| Formula | Space group | Theory | Result |
|---|---|---|---|
| CaP2O4 | I4/mmm | DFT (PBEsol) | volume of the unit cell 164.3 Å³; number of formula units Z 2 |
| Ta4Pt3 | P6/mmm | EAM (force field) | volume of the unit cell 121.9 Å³; number of formula units Z 1; volume per atom 17.41 Å³ |